Simulation summary

Crystal; Space group; Method; Remark; Result
Hf3N; P6322; r2SCAN; -; "unit cell volume 139.0 Å³; number of atoms in the cell 8"
Ga2SiI8; C2/m; r2SCAN+rVV10; -; "cell volume V 892.1 Å³; number of formula units Z 2"
tetragonal Pb4CoCuAg2N2; I4/mmm; r2SCAN; doubtful: two programs disagree under PBEsol; "unit-cell volume 403.0 Å³; number of formula units Z 2"
cubic NdNiSb; F-43m; r2SCAN; -; conventional cell volume (Z = 4) 273.0 Å³